Simulation summary

| crystal | symmetry | method | result |
|---|---|---|---|
| CsCl-type LaZn | Pm-3m | r²SCAN | elastic constant C$_{11}$ 72.7 GPa; elastic constant C$_{12}$ 38.1 GPa; elastic constant C$_{44}$ 37.1 GPa |
| Ir$_{4}$Mg$_{3}$Ti | P4/mmm | r²SCAN | elastic constant C$_{11}$ 321 GPa; elastic constant C$_{12}$ 103 GPa; elastic constant C$_{13}$ 130 GPa; elastic constant C$_{33}$ 266 GPa; elastic constant C$_{44}$ 108 GPa; elastic constant C$_{66}$ 82.0 GPa |